DFT results

Cu3Au-type Ir₃V
functional: MACE-MPA-0 (machine-learned potential)
unit cell volume (Z = 1): 56.61 Å³

tetragonal CdHgTe₄Zn₂ (#121)
functional: HSE
volume of the conventional unit cell: 512.3 Å³
number of atoms in the cell: 16

rhombohedral LiO₆Re₂V (#146)
functional: r2SCAN+U
volume of the unit cell (hexagonal axes, Z = 3): 309.6 Å³

Ba5Mg (C2/m)
functional: HSE
volume of the conventional unit cell: 709.3 Å³
number of atoms in the cell: 12

tetragonal CoCu₄Ni (#123)
functional: EAM (force field)
cell volume (6 atoms): 69.41 Å³
volume per atom: 11.57 Å³

trigonal CoNiPt (#156)
functional: PET-OMat-S (machine-learned potential)
cell volume V: 38.29 Å³
number of formula units Z: 1

monoclinic As₆Ge₃S (#14)
functional: r2SCAN+rVV10
volume of the unit cell (Z = 4): 973.6 Å³
volume per atom: 24.34 Å³

trigonal Pb₂SrTe₃ (#164)
functional: MACE-MPA-0 (machine-learned potential)
unit-cell volume: 218.7 Å³
number of formula units Z: 1

hexagonal ordered Sn₀.₅Ge₀.₅ (#194)
functional: r²SCAN
unit cell volume: 230.1 Å³
number of atoms in the cell: 8
volume per atom: 28.77 Å³

orthorhombic MgSSe₂Zn₂ (#44)
functional: PET-OMat-S+D3(BJ) (machine-learned potential)
volume of the unit cell: 270.6 Å³
number of formula units Z: 2

tetragonal Hf₃NbO₈ (#115)
functional: MACE-MPA-0 (machine-learned potential)
unit cell volume (Z = 1): 134.2 Å³
volume per atom: 11.18 Å³

tetragonal Ce₅Li₅N₁₂Si₄ (#117)
functional: r²SCAN
conventional cell volume (Z = 2): 664.0 Å³
volume per atom: 12.77 Å³